DFT results

Crystal, Symmetry, Theory, Result
Zn3Te2Se, Immm, LDA, unit cell volume (Z = 2) 245.3 Å³
Si3C5, P-43m, GFN1-xTB (tight binding), volume of the unit cell 77.22 Å³; number of formula units Z 1
ordered Al0.5In0.5Pt, Pmm2, HSE06, conventional cell volume (4 atoms) 73.47 Å³
Hf4NiPd7Zn4 intermetallic, P-43m, PBEsol, volume of the unit cell 247.9 Å³; number of formula units Z 1